Simulation summary

La2GeSe (P4/mmm)
functional: r2SCAN+rVV10
magnetic moment per formula unit: 0.00 μB

ZnInGeAs3 (Cm, no. 8)
functional: r2SCAN
M_tot: 0.00 μB per formula unit

Rh3Pt4Cu2 (C2/m)
functional: r2SCAN+rVV10
M_tot: 0.96 μB per formula unit

Cu2ZnO4 (Fd-3m)
functional: PBEsol
remark: doubtful: the run may have ended in a false, metastable or unconverged electronic or spin state
total magnetic moment per formula unit: 0.00 μB

K2ReOF4 (P4/mmm, no. 123)
functional: r2SCAN
total spin moment per formula unit: 0.00 μB

HgMn3Cl8 (R-3m, no. 166)
functional: r2SCAN+U+rVV10
total magnetic moment per formula unit: 0.00 μB

Cu4In3Ga5 (P4/mbm)
functional: PBEsol
total magnetic moment per formula unit: 0.00 μ_B

Ca3La2Ag5 (R-3m, no. 166)
functional: r2SCAN
total spin moment per formula unit: 0.00 μB

MnTaO4 (C2/m, no. 12)
functional: PBEsol
remark: other calculations of this phase find no net moment
magnetic moment: 4.00 μB per formula unit

VWS3Se (P3m1, no. 156)
functional: HSE06+D3(BJ)
remark: another spin order may be lower
magnetic moment per formula unit: 1.01 μB

ThMnNi4 (P-6m2)
functional: r2SCAN
total spin moment: 4.55 μB/formula unit

NiRuCl6 (C2)
functional: PBE+D3(BJ)
total magnetic moment per formula unit: 0.00 μB

Rb2LiMoCl6 (R3)
functional: r2SCAN
remark: the magnetic order is undecided
magnetic moment: 1.0 μB/formula unit

Mg3SiN (Pm-3m)
functional: PBEsol
total magnetic moment: 0.00 μB/formula unit

CsClO4 (I4_1/amd, no. 141)
functional: r2SCAN
magnetic moment: 0.00 μB/formula unit

Ni3O2(BO3) (Pbam, no. 55)
functional: HSE06
remark: the magnetic order is undecided
magnetic moment: 3.00 μB/formula unit

Rh5AgIn6 (Pmmm, no. 47)
functional: r2SCAN+rVV10
magnetic moment: 0.00 μB/formula unit

KNbO3 (C2/m, no. 12)
functional: r2SCAN
magnetic moment: 0.00 μB/formula unit

PbY2Te4 (P2/m)
functional: r2SCANh
magnetic moment: 0.00 μB/formula unit

Ti5AlSb2 (I4/mcm)
functional: r2SCAN
magnetic moment per formula unit: 0.00 μB

Mo2Ta2S5Te3 (P3m1, no. 156)
functional: LDA
remark: doubtful
magnetic moment per formula unit: 0.00 μB

TlHg2ScF6 (Pmmm, no. 47)
functional: r2SCAN+rVV10
net moment: 0.00 μB/formula unit

MnNiBi (P4/nmm, no. 129)
functional: r2SCAN
magnetic moment: 4.44 μB per formula unit

RbCr2F6 (Pnma, no. 62)
functional: r2SCAN+U
net magnetic moment: 7.00 μB/formula unit

CsZr5N6 (P-3m1, no. 164)
functional: r2SCAN+rVV10
total magnetic moment: 0.00 μB per formula unit

CuTi2O5 (C2/c, no. 15)
functional: r2SCAN+U
total magnetic moment per formula unit: 0.00 μ_B

K4Mg2OsTaO6F6 (I4/mmm, no. 139)
functional: r2SCAN+rVV10
magnetic moment: 0.00 μB per formula unit

Mn3Pb (P63/mmc)
functional: PBEsol+SOC
remark: another spin order may be lower
magnetic moment: 10.89 μB per formula unit

La6Co2Rh (P-31m, no. 162)
functional: r2SCAN+rVV10
magnetic moment: 0.00 μB/formula unit

UPd2Al3 (P6/mmm, no. 191)
functional: r2SCAN
net magnetic moment: 0.00 μB/formula unit

HfTi8Si15O48 (P1, no. 1)
functional: r2SCANh
magnetic moment: 0.00 μB per formula unit

RbAgHgTe2 (Pnma, no. 62)
functional: HSE06+D3
magnetic moment: 0.00 μB per formula unit